DFT results

Calculations on AgZn2AlS4 [I-42m] with SevenNet-l3i5+D3(BJ) (machine-learned potential) yield a volume of the conventional unit cell of 323.1 Å³ and a number of formula units Z of 2. Calculations on Mg4Co2TiO8 [I4/mmm] with r2SCAN+U yield a volume of the conventional unit cell of 302.7 Å³ and a number of formula units Z of 2. With r2SCAN+D4, we obtain for Ag2HgS2 [Pnnm] a volume of the conventional unit cell of 227.9 Å³, a number of atoms in the cell of 10 and a volume per atom of 22.79 Å³. With r2SCAN, we obtain for Na2PbPa2O7 [Imm2] a volume of the conventional unit cell (Z = 2) of 392.2 Å³. With PBE, we obtain for In$_{2}$Au$_{3}$Sn$_{2}$ [C2/m] a volume of the conventional unit cell of 340.4 Å³ and a number of atoms in the cell of 14. Calculations on UPt$_{4}$Sn [F$\bar{4}$3m] with optB88-vdW yield a volume of the conventional unit cell (24 atoms) of 450.9 Å³. Calculations on Pb$_{2}$LuSbO$_{6}$ [R3] with r2SCAN yield a volume of the conventional unit cell (hexagonal axes) of 426.3 Å³ and a number of formula units Z of 3. Calculations on InGa$_{2}$BSb$_{4}$ [R3m] with PBEsol yield a volume of the conventional unit cell (hexagonal axes, Z = 3) of 652.5 Å³.